Calculated properties

| Crystal | Space group | Theory | Unit cell volume [Å³] | Number of formula units Z | Volume per atom [Å³] |
|---|---|---|---|---|---|
| Ir2SnSb4Te | Pnnm | r2SCAN | 817.6 | 4 | 25.55 |